Calculated properties

crystal, space group, system, functional, result
Ba2S5ScY, Cmc2_1, at 600 K, r2SCAN+rVV10, phonon frequency below which 50% of the heat is carried for a grain size of 100 nm 50 cm⁻¹; phonon frequency below which 90% of the heat is carried for a grain size of 100 nm 266 cm⁻¹
Ge3O9Sb2, P6_3/m, -, r2SCAN+rVV10, average phonon frequency of the Ge atoms 300 cm⁻¹; average phonon frequency of the Sb atoms 163 cm⁻¹; average phonon frequency of the O atoms 453 cm⁻¹
1L-HfSe2/Pd(100) interface, -, -, r2SCAN+rVV10, unrelaxed work of separation W_sep 1.32 J m-2; equilibrium interlayer distance deq 2.21 Å; WF of the contact 5.19 eV; VL shift on addition of the two-dimensional layer -0.170 eV
In2Ir2Sr, P2_1/m, -, r2SCAN, spectral reflectance R(λ) at 450 nm 53 %; spectral reflectance R(λ) at 550 nm 60 %; spectral reflectance R(λ) at 633 nm 62 %; spectral reflectance R(λ) at 650 nm 63 %